Compound	Space group	Method	Result
triclinic As2Cu5O12	P-1	r2SCAN meta-GGA	elastic constant C45 2.4 GPa; elastic constant C46 13.8 GPa; elastic constant C56 -1.9 GPa
SrIr4Ga2Ge4	I-42m	DFT (PBEsol)	B0 152 GPa
Ba4PtSeBr2	P2/m	r²SCAN+rVV10	net spin moment with SOC 1.44 μB per formula unit
cubic AgPu2S4	Fd-3m	r²SCAN+rVV10	principal EFG component Vzz at the Ag site 0.01 ×10²¹ V/m²; principal EFG component Vzz at the S site 4.13 ×10²¹ V/m²; asymmetry parameter of the electric field gradient at S 0.07; size of the S NMR quadrupolar coupling CQ 6.94 MHz; highest S NQR frequency 3.47 MHz